{"formula": "Y3RuPt2In2Sn", "sg": "Amm2", "case": "99Ru Mössbauer spectrum", "xc": "r2SCAN meta-GGA", "isomer shift against Ru metal (Ru) [mm/s]": -0.47, "quadrupole coupling (Ru) [mm/s]": 1.03, "field gradient Vzz (Ru) [×10²¹ V/m²]": 13.3, "field gradient's asymmetry (Ru)": 0.04}
{"formula": "Sr₆Bi₂PS", "sg": "P2₁/c", "xc": "HSE06 hybrid DFT", "computed band gap [eV]": 0.00}
{"formula": "BaSiBO4F", "sg": "P21/c", "xc": "HSE06 hybrid DFT", "computed band gap [eV]": 7.18}
{"formula": "YSi2", "sg": "P6/mmm", "case": "(10-10) surface, ending in Si over Y", "xc": "r2SCAN meta-GGA", "surface energy [J/m²]": 0.78}
{"formula": "LaMn3Rh4O12", "sg": "Im-3", "xc": "r2SCAN+U", "magnetic moment [μB per atom]": 0.00}
{"formula": "LaNbO3(TeO3)", "sg": "P-1", "case": "holes", "xc": "HSE06 + SOC", "remark": "The holes are so heavy that they may hop rather than move in bands, which the calculation assumes", "Seebeck coefficient at 900 K (doping 1e+18 per cm³) [μV/K]": 754, "Seebeck coefficient at 900 K (doping 1e+19 per cm³) [μV/K]": 556, "Seebeck coefficient at 900 K (doping 1e+20 per cm³) [μV/K]": 357, "Seebeck coefficient at 900 K (doping 1e+21 per cm³) [μV/K]": 156}
{"formula": "Ba₂YNbO₆", "sg": "I4/m", "xc": "r2SCAN meta-GGA", "mean Bader charge (Ba) [e]": 1.58, "mean Bader charge (Y) [e]": 2.21, "mean Bader charge (Nb) [e]": 2.87, "mean Bader charge (O) [e]": -1.37}
{"formula": "La3SbP2", "sg": "Immm", "xc": "r2SCAN+rVV10", "bulk modulus [GPa]": 69}
{"formula": "Sc₂N", "sg": "P6₃mc", "xc": "r2SCAN meta-GGA", "nearest neighbours (Sc–N) [Å]": 2.21}
{"formula": "Fe₄InSb₁₂", "sg": "Im-3", "xc": "r2SCAN meta-GGA", "volume [Å³ per atom]": 23.2}
{"formula": "EuRu₄B₄", "sg": "I4₁/acd", "xc": "r2SCAN meta-GGA", "site moments (Eu) [μB]": 6.47, "site moments (Ru) [μB]": -0.19}
{"formula": "La₈Y₂In", "sg": "C2/m", "xc": "r2SCAN meta-GGA", "energy above hull [meV/atom]": 37, "cohesive energy [eV/atom]": 3.93, "density [g/cm³]": 6.00}
{"formula": "Ge₇Si₉", "sg": "Pm", "case": "Si vacancy defect (v(Si)), on the 1a site, fractional coordinates 0.13, 0, 0.12", "xc": "DD-RSH-CAM", "remark": "further charges may be stable", "transition level above valence band (-1/-2) [eV]": 0.77, "transition level below conduction band (-1/-2) [eV]": 0.14}
{"formula": "Y6InGe2Te3", "sg": "C2/m", "xc": "r2SCAN+rVV10", "mean interband ε2 from 800 to 2500 nm": 16}
{"formula": "ZnSi₂B₁₂", "sg": "Pnma", "xc": "r2SCAN meta-GGA", "magnetic moment [μB per atom]": 0.00}
{"formula": "La5Cu4AuAl15", "sg": "I4mm", "xc": "r2SCAN meta-GGA", "bulk modulus [GPa]": 87}
{"formula": "Hf₃PbC₂", "sg": "P6₃/mmc", "xc": "r2SCAN meta-GGA", "shear modulus [GPa]": 105, "Young's modulus [GPa]": 259}
{"formula": "KGaTe₂", "sg": "I-42d", "xc": "r2SCAN+SOC", "formation energy [eV per atom]": -0.81}
{"formula": "La₂AuGa₃", "sg": "Pmm2", "xc": "r2SCAN meta-GGA", "electrons per atom (filled shells, Ga 4s)": 1.1, "band centre from the Fermi level (filled shells, Ga 4s) [eV]": -6.47, "electrons per atom (filled shells, Ga 4p)": 2.3, "band centre from the Fermi level (filled shells, Ga 4p) [eV]": -2.14}
{"formula": "CdGa2O4", "sg": "Fd-3m", "case": "on the lattice of CdIn2O4", "xc": "r2SCAN meta-GGA", "lowest optical phonon at the zone centre (negative if imaginary) [cm⁻¹]": 72.17, "mean electronic relative permittivity": 4.942, "long-wavelength refractive index (mean over directions)": 2.223, "birefringence (extraordinary less ordinary index)": 0.000}
{"formula": "chalcopyrite CuGaSe₂", "xc": "HSE06 hybrid DFT", "isotropic shear modulus [GPa]": 31.2, "isotropic Young's modulus [GPa]": 80.8, "isotropic Poisson's ratio": 0.294, "elastic constant C11 [GPa]": 90.9, "elastic constant C12 [GPa]": 50.9, "elastic constant C13 [GPa]": 52.9}
{"formula": "Dy(OH)₂Cl", "sg": "P2₁/m", "case": "absolute temperature 300 K", "xc": "r2SCAN+rVV10", "lattice thermal conductivity within one 100 nm grain (a) [W/(m K)]": 3.2, "lattice thermal conductivity within one 100 nm grain (b) [W/(m K)]": 5.5}
{"formula": "SrHfSi₂O₇", "sg": "P2₁/c", "xc": "r2SCAN meta-GGA", "energy above hull [meV/atom]": 0.0, "cohesive energy [eV/atom]": 6.77, "density [g/cm³]": 4.95, "formation energy with spin-orbit coupling [eV/atom]": -3.369}
{"formula": "Rb2WF7", "sg": "C2/c", "xc": "r2SCAN+U", "magnetisation [T]": 0.069}
{"formula": "Mg2Pt3O8", "sg": "R-3m", "xc": "r2SCAN meta-GGA", "bulk modulus [GPa]": 145}
{"formula": "CsAsTeO₆", "sg": "P312", "xc": "r2SCAN meta-GGA", "electronic permittivity by r2SCAN": 2.94}
{"formula": "Ni₉In₂Sn", "sg": "P4/mmm", "xc": "r2SCAN meta-GGA", "computed band gap [eV]": 0.00}
{"formula": "Fe₅GaAl₄", "sg": "P4/mmm", "xc": "r2SCAN meta-GGA", "volume [Å³ per atom]": 12.8}
{"formula": "Zr₅Rh₆In", "sg": "Immm", "xc": "r2SCAN meta-GGA", "mean interband ε2 from 800 to 2500 nm": 37}
{"formula": "K2CdZr3S8", "sg": "R3m", "xc": "r2SCAN+rVV10", "electron effective mass [electron masses]": 0.95}
{"formula": "Sc6RuPd5", "sg": "Cmmm", "xc": "r2SCAN meta-GGA", "wavelength (dip in reflectance) [nm]": 400, "reflectance (dip in reflectance) [%]": 29}
{"formula": "cubic LaB₆(111)/cubic LaNi₂(111) interface", "xc": "r2SCAN+rVV10", "work of separation [J/m²]": 2.11, "shortest distance across [Å]": 2.02, "contact potential [eV]": 0.663}